| crystal | symmetry | system | method | remark | result |
|---|---|---|---|---|---|
| monoclinic gallium oxide | - | - | r²SCAN with independent particles and HSE06's gap, at 589 nm | - | birefringence at 589 nm, if that lies below the direct gap 0.022; refractive index at 589 nm, if that lies below the direct gap 1.89 |
| BaBi2Na4 | R-3m | - | r²SCAN+rVV10 shifted to the HSE06 gap | - | theoretical onset above band gap 0.11 eV; onset of direct absorption at 10 per μm 1.79 eV; direct absorption at 589 nm 43 per μm; efficiency of an ideal solar cell 0.5 μm thick by direct absorption 18.9 % |
| amorphous 55.2SnO2-40.6ZnO-4.2In2O3 (mol%) | - | - | r²SCAN+rVV10 | a learned potential made the glass | density 6.375 g/cm³; Young's modulus 114.848 GPa; mean coordination of the cations 5.307; mean bond length 2.053 Å; formation energy -1.705 eV/atom |
| B2 HfCo | Pm-3m | - | r2SCAN | - | largest atomic moment 1.44 μB; magnetisation 0.35 T; size of the spin polarisation at Fermi level 63 %; lead of parallel spins over the best other order 34 meV per magnetic atom |
| Fe7Ga2La3 | R-3m | - | r2SCAN | - | energy of formation -0.01 eV per atom |
| tetragonal BaO2 | I4/mmm | -0.75% uniaxial strain along [001] | MACE-MPA-0 (machine-learned potential) | - | energy relative to the unstrained cell 0.402 meV/atom; uniaxial stress, positive in tension -1.008 GPa |
| B5P4Sb | Imm2 | - | r²SCAN+D3(BJ) | doubtful: it includes the strain energy of another functional's geometry | energy of formation -0.27 eV per atom |
| orthorhombic magnesium tin nitride | - | antimony replacing tin, in equilibrium with the host's decomposition products | r²SCAN with HSE06 band edges | - | formation energy with Fermi level at valence band top (charge +1) -1.17 eV; formation energy with Fermi level at valence band top (charge 0) 1.07 eV |